DFT results

## hafnium zirconium phosphide Hf₃Zr₂P₂ (space group C2/m)
r²SCAN results
E_f: -0.93 eV atom⁻¹

## hafnium manganese antimonide Hf₆MnSb₂ (space group P6̄2m)
r²SCAN results
E_f: -0.43 eV atom⁻¹

## BiSbSe₃ (space group P2₁/m)
PBEsol results
E_f: -0.28 eV atom⁻¹

## HfSiC₂ (space group P6₃mc)
PET-OMat-S (machine-learned potential) results
E_f: -0.10 eV atom⁻¹

## cesium potassium cadmium oxide CsKCdO₂ (space group C2/m)
PBEsol results
E_f: -1.11 eV atom⁻¹

## C₉H₁₀ClF₂NPd (space group P1̄)
r²SCAN+rVV10 results
E_f: -0.26 eV atom⁻¹

## calcium palladium platinum oxide CaPdPt₂O₆ (space group Cmmm)
r²SCAN results
E_f: -1.25 eV atom⁻¹

## copper gold bismuth selenide Cu₂AuBiSe₄ (space group I4̄2m)
BEEF-vdW results
E_f: -0.11 eV atom⁻¹

## Hf-Rh-Pd-Cu compound HfRhPdCu (space group Pmmm)
r²SCAN results
E_f: -0.71 eV atom⁻¹

## Nb-Mn-Ru-Ga compound NbMnRuGa (space group F4̄3m)
r²SCAN results
E_f: -0.34 eV atom⁻¹

## LiTaN2 (space group R-3m)
r²SCAN+rVV10 results
E_f: -1.28 eV atom⁻¹

## CaTiB₂O₆ (space group R3̄)
r²SCAN results
E_f: -3.04 eV atom⁻¹

## Ag-Au-Sn compound Ag₂Au₆Sn (space group C2/m)
r²SCAN results
E_f: -0.03 eV atom⁻¹

## AlYSe₂S (space group Pnma)
r²SCAN+rVV10 results
E_f: -1.65 eV atom⁻¹

## barium yttrium gallium telluride Ba₂YGaTe₅ (space group Cmc2₁)
PBE0 results
E_f: -1.55 eV atom⁻¹

## Ba2TaO3N (space group Immm)
r²SCAN results
E_f: -2.71 eV atom⁻¹

## Sc-Ir-Cu compound Sc₃IrCu (space group Cmcm)
r²SCAN results
E_f: -0.58 eV atom⁻¹

## scandium nickel arsenide ScNiAs (space group Pnma)
r²SCAN results
E_f: -1.09 eV atom⁻¹

## Gd-Rh-Zn compound Gd₃RhZn₂ (space group P4/mmm)
PET-OMat-S (machine-learned potential) results
E_f: -0.50 eV atom⁻¹

## Ti-Co-Cu compound TiCoCu₂ (space group Pmmn)
r²SCAN results
E_f: -0.10 eV atom⁻¹

## strontium cadmium sulfide Sr₄CdS₅ (space group I4/mmm)
WC results
E_f: -1.99 eV atom⁻¹

## SbTeCl (space group P3m1)
r²SCAN+rVV10 results
E_f: -0.56 eV atom⁻¹

## tantalum nickel boride TaNiB₂ (space group Pnma)
r²SCAN results
E_f: -0.67 eV atom⁻¹

## Mg3ZnSeS2Te (space group Fmm2)
PET-OMat-S (machine-learned potential) results
E_f: -1.09 eV atom⁻¹

## Hf3Ti3Ge2Si (space group P-62m)
r²SCAN results
E_f: -0.79 eV atom⁻¹

## SrGe₂Bi (space group P4/mmm)
HSE06 results
E_f: -0.14 eV atom⁻¹

## tantalum titanium carbide Ta₄Ti₂C₃ (space group P3m1)
PBEsol results
E_f: -0.65 eV atom⁻¹

## Ti-Zn-Ga compound Ti₃Zn₄Ga₂ (space group C2/m)
r²SCAN results
E_f: -0.35 eV atom⁻¹

## SrMgAu2Ga2 (space group P-3m1)
r²SCAN+SOC results
remark: doubtful: it includes the strain energy of another functional's geometry
E_f: -0.66 eV atom⁻¹

## La-Pd-Ga compound La₅Pd₂Ga₃ (space group Cmcm)
r²SCAN results
E_f: -0.69 eV atom⁻¹

## haydeeite (Cu₃MgO₆H₆Cl₂)
r²SCAN+D3 results
E_f: -1.21 eV atom⁻¹

## cerium tantalum molybdenum nitride Ce₂TaMoN₆ (space group P2₁/c)
r²SCAN results
E_f: -1.30 eV atom⁻¹